DFT results

[r2SCAN+rVV10] ZnFeAuSe3 (P1): cell volume V = 1653 Å³, number of formula units Z = 12
[MACE-MPA-0+D3(BJ) (machine-learned potential)] BiSbTe₃ (R3m): cell volume V (hexagonal axes, 15 atoms) = 490.9 Å³
[PBE] Ni₂AuSn (Fm3̄m): cell volume V = 237.2 Å³, number of atoms in the cell = 16
[LAK] AlZr (P3̄m1): cell volume V = 84.07 Å³, number of atoms in the cell = 4
[EAM (force field)] Ni₂AuAg (Pmm2): cell volume V (4 atoms) = 57.59 Å³
[r2SCAN+U] Ag₂MnAuCl₈ (P1̄): cell volume V (12 atoms) = 287.3 Å³
[PBE] Ca6Pb2Sn (P-3m1): cell volume V (9 atoms) = 331.2 Å³
[PBEsol] K2InI5 (C2): cell volume V (16 atoms) = 765.6 Å³
[PBEsol] WB2 (R-3m): cell volume V (hexagonal axes, 18 atoms) = 162.9 Å³
[r2SCAN+D4] Li₂WS₄ (I4̄2m): cell volume V = 346.4 Å³, number of atoms in the cell = 14
[PBE] GaAl₂P₂As (P3m1): cell volume V = 130.9 Å³, number of atoms in the cell = 6
[vdW-DF3-opt2] SnHgS₂ (P3̄m1): cell volume V (Z = 1) = 103.0 Å³
[r2SCAN+rVV10] Sn2(PO4)Cl (Ama2): cell volume V = 553.9 Å³, number of formula units Z = 4, volume per atom = 17.31 Å³
[PET-OMat-S (machine-learned potential)] In5GaAl2P6Sb2 (Fmm2): cell volume V (64 atoms) = 1685 Å³, volume per atom = 26.33 Å³
[r²SCAN] Ba₅In₄Te₄S₇ (Imm2): cell volume V (40 atoms) = 1294 Å³
[r²SCAN] BaSeF (C2/m): cell volume V = 295.8 Å³, number of atoms in the cell = 12
[PBE] MgZr2Re (Fm-3m): cell volume V = 310.2 Å³, number of atoms in the cell = 16
[SevenNet-l3i5 (machine-learned potential)] PtPdSi (I4̄m2) (remark: doubtful): cell volume V (Z = 2) = 94.12 Å³, volume per atom = 15.69 Å³
[r²SCAN] Ta₈CN₇ (Pm): cell volume V (16 atoms) = 208.3 Å³, volume per atom = 13.02 Å³
[WC] RuTeSe (Pmn2₁): cell volume V = 121.5 Å³, number of formula units Z = 2
[r²SCAN] HfTiN₂ (C2/m): cell volume V (16 atoms) = 170.3 Å³, volume per atom = 10.64 Å³
[PBEsol] BaSrCd₂Zn₂N₄ (Amm2): cell volume V (20 atoms) = 347.1 Å³
[r2SCAN+rVV10] K₄Na₄Ni₃Ga₄ (P3̄m1): cell volume V (30 atoms) = 979.5 Å³
[PET-OMat-S (machine-learned potential)] V₅Ru₃ (Cmmm): cell volume V (Z = 2) = 215.4 Å³